Computed values

compound & space group & system & functional & remark & result \\
\hline
Ru-Co-Pt-Al compound Ru2Co3PtAl6 & P4/mmm, tetragonal & - & PET-OMat-S (machine-learned potential) & - & shear modulus (Hill average) 88.09 GPa; Young's modulus (Hill average) 226.8 GPa; elastic constant C11 243.6 GPa; elastic constant C12 145.5 GPa; elastic constant C13 132.9 GPa; elastic constant C33 295.6 GPa \\
SnSiGe2 & Pmm2, orthorhombic & - & MACE-MPA-0 (machine-learned potential) & - & shear modulus (Hill average) 27.08 GPa; Young's modulus (Hill average) 71.13 GPa; Poisson's ratio (Hill average) 0.313; Vickers hardness (empirical estimate) 4.090 GPa; longitudinal speed of sound in a polycrystal 4.540 km/s; transverse speed of sound in a polycrystal 2.368 km/s \\
SnHgAgCuSe4 & I-4, tetragonal & - & PET-MAD-S 1.6 (machine-learned potential) & - & shear modulus (Hill average) 16.17 GPa; Young's modulus (Hill average) 43.95 GPa; highest zone-centre vibration of the computed cell 213.8 cm⁻¹; energy of mixing from Cu2HgSnSe4 and Ag2HgSnSe4 in the I-42m structure -2.605 meV/atom; Poisson's ratio (Hill average) 0.359; longitudinal speed of sound in a polycrystal 3.408 km/s \\
Ca4CuNi & Pmn21 & - & PET-OMat-S (machine-learned potential) & - & shear modulus (Hill average) 12.79 GPa; Young's modulus (Hill average) 32.81 GPa; highest zone-centre vibration of the computed cell 193.6 cm⁻¹; energy of mixing from Ca2Ni and Ca2Cu in the Pnma structure -1.304 meV/atom; Poisson's ratio (Hill average) 0.283; longitudinal speed of sound in a polycrystal 3.976 km/s \\
As2S2Se & R-3m & - & rev-vdW-DF2 & - & shear modulus (Hill average) 29.28 GPa; Young's modulus (Hill average) 71.86 GPa; elastic constant C11 118.3 GPa; elastic constant C12 33.47 GPa; elastic constant C13 23.63 GPa \\
Co2Fe3Ni2 & R3m & - & SevenNet-l3i5 (machine-learned potential) & - & shear modulus (Hill average) 99.20 GPa; Young's modulus (Hill average) 265.1 GPa; elastic constant C11 443.4 GPa; elastic constant C12 192.3 GPa; elastic constant C13 150.1 GPa; elastic constant C33 557.0 GPa \\
CaAuAs & P-6m2 & - & PET-OMAD-S (machine-learned potential) & - & shear modulus (Hill average) 28.43 GPa; Young's modulus (Hill average) 74.57 GPa; elastic constant C11 149.2 GPa; elastic constant C12 80.31 GPa; elastic constant C13 30.71 GPa; elastic constant C33 73.59 GPa \\
C18H14N2O2Te2 & P21/c, monoclinic & - & r²SCAN+D3(BJ) & - & shear modulus (Hill average) 5.32 GPa; Young's modulus (Hill average) 14.12 GPa; Poisson's ratio (Hill average) 0.328 \\
Ta-Mn-Pd compound Ta2MnPd9 & I4/mmm, tetragonal & I4/mmm order with 67% unlike pairs & PET-OMat-S (machine-learned potential) & not the ground state & shear modulus (Hill average) 72.98 GPa; Young's modulus (Hill average) 195.2 GPa; highest zone-centre vibration of the computed cell 221.0 cm⁻¹; energy relative to the P4/mmm order 7.687 meV/atom; Poisson's ratio (Hill average) 0.338; longitudinal speed of sound in a polycrystal 4.930 km/s \\
SrIn2CdCl6 (strontium indium cadmium chloride) & R3, rhombohedral & - & PET-OMAD-S (machine-learned potential) & - & shear modulus (Hill average) 5.68 GPa; Young's modulus (Hill average) 15.72 GPa; elastic constant C11 39.21 GPa; elastic constant C12 29.17 GPa; elastic constant C13 18.68 GPa; elastic constant C33 19.04 GPa \\
ScHfRuPt & F-43m & - & MACE-MPA-0 (machine-learned potential) & - & shear modulus (Hill average) 45.77 GPa; Young's modulus (Hill average) 126.1 GPa; elastic constant C11 210.3 GPa; elastic constant C12 152.3 GPa; elastic constant C44 62.16 GPa; Poisson's ratio (Hill average) 0.378 \\
Cr3Rb3TeS5 & Cm, monoclinic & - & PET-OMat-S (machine-learned potential) & - & shear modulus (Hill average) 26.82 GPa; Young's modulus (Hill average) 67.66 GPa; highest zone-centre vibration of the computed cell 300.8 cm⁻¹; energy of mixing from RbCrS2 and RbCrTe2 in the R3m structure 33.01 meV/atom; Poisson's ratio (Hill average) 0.261; longitudinal speed of sound in a polycrystal 4.482 km/s \\
AgCd2GaO4 (silver cadmium gallium oxide) & Pmn21, orthorhombic & - & MACE-MPA-0 (machine-learned potential) & - & shear modulus (Hill average) 20.74 GPa; Young's modulus (Hill average) 57.67 GPa; Poisson's ratio (Hill average) 0.390; longitudinal speed of sound in a polycrystal 4.312 km/s; transverse speed of sound in a polycrystal 1.830 km/s; elastic Debye temperature 246.3 K \\
MgRhPdZn & F-43m & - & PET-OMAD-S (machine-learned potential) & - & shear modulus (Hill average) 63.60 GPa; Young's modulus (Hill average) 165.6 GPa; elastic constant C11 192.0 GPa; elastic constant C12 112.4 GPa; elastic constant C44 87.08 GPa; Poisson's ratio (Hill average) 0.301 \\
V-Ru compound V2Ru & I4/mmm, tetragonal & - & PET-OMat-S (machine-learned potential) & - & shear modulus (Hill average) 104.7 GPa; Young's modulus (Hill average) 271.3 GPa; elastic constant C11 378.0 GPa; elastic constant C12 154.7 GPa; elastic constant C13 138.8 GPa; elastic constant C33 376.0 GPa \\
Mn-Co-Zn compound Mn2CoZn & F-43m, cubic & - & MACE-MPA-0 (machine-learned potential) & not the ground state & shear modulus (Hill average) 49.34 GPa; Young's modulus (Hill average) 131.8 GPa; elastic constant C11 145.6 GPa; elastic constant C12 127.9 GPa; elastic constant C44 125.2 GPa; Poisson's ratio (Hill average) 0.336 \\